Calculated properties

amorphous B55H23N16C6 at 2.103 g/cm³ by r²SCAN+rVV10 (remark: a learned potential made the glass) -> Young's modulus 229.508 GPa, mean coordination 4.610, mean bond length 1.671 Å, formation energy -0.237 eV/atom, pressure 3.357 GPa
SiC0.077N0.205 glass (ρ = 2.216 g/cm³) by r²SCAN+rVV10 (remark: a learned potential made the glass) -> Young's modulus 112.586 GPa, mean bond length 2.184 Å, formation energy 0.025 eV/atom, pressure -4.975 GPa